Simulation summary

r2SCAN+D4 run on SbAsF₈ (P1, No. 1) finished: ρ = 3.96 g/cm³, signed distance to the hull of all other phases (positive above) = 11 meV/atom
r2SCAN+U run on Li₄Fe₃CrO₈ (R3̄m, No. 166) finished: largest local moment = 3.99 μB, μ_0M_s = 0.97 T, magnetic energy difference ΔE = E_other − EFM (lowest-energy other order) = -34 meV per magnetic atom
DFT-LDA run on HfTi4S5Se5 (P3m1) finished: D(E) averaged from about 0.4 eV below to about 0.4 eV above EF = 0.291 states/eV per atom
HSEsol run on ZrSiO4 (Cmmm), on the lattice of GeSiO4 finished: theoretical Eg (direct) = 3.021 eV